crystal & symmetry & theory & result \\
\hline
Pb(SeH)Br & C2/m & r²SCAN+rVV10 & unit cell volume (Z = 4) 406.4 Å³ \\
K2PdI2Br4 & I4/mmm & r²SCAN+rVV10 & conventional cell volume (Z = 2) 585.9 Å³ \\
MnN2O6 & Pa-3 & SevenNet-l3i5 (machine-learned potential) & unit-cell volume 477.6 Å³; number of atoms in the cell 36; volume per atom 13.27 Å³ \\
HfZrN2O & I4mm & DFT (PBEsol) & cell volume V 173.7 Å³; number of formula units Z 2; volume per atom 17.37 Å³ \\